Calculated properties

Task: estimate the HSE06 result for rhombohedral ScAl3N4 (R3m) (+1.5% (0001) biaxial strain).
Answer: calculated min. direct gap 4.452 eV

Task: estimate the r2SCAN+rVV10 shifted to the HSE06 gap result for orthorhombic Ag2CdSBr2 (Cmc21).
Answer: calculated absorption onset energy minus bandgap 0.29 eV, energy at which direct absorption first reaches 10 per micrometre 3.88 eV, α at 589 nm (direct transitions only) 0.00 per μm and limiting efficiency of a 0.5-micrometre-thick solar cell based on the direct absorption spectrum 13.0 %

Q: What does r2SCAN+D3(BJ) give for monoclinic Bi4S2TeSeCl4 (Cm)?
A: The reciprocal of the direction-averaged inverse hole effective mass is 1.284 mₑ.

Task: estimate the r2SCAN result for tetragonal SrCu4SbP2 (P4/mmm).
Answer: real part of the dielectric constant at a wavelength of 633 nm -1.4 and imaginary part of the dielectric constant at a wavelength of 633 nm 7.6